[r²SCAN+rVV10 with HSE06 band edges] YP(100)/SiC₂N₄(100) stack (remark: this method failed a lab check: a barrier's change between two metals on one substrate): barrier height Φ_Bn = 3.24 eV, barrier height Φ_Bp = 2.32 eV
[r²SCAN+rVV10] AgLaS₃Sr (space group C2/m): B_0 = 59 GPa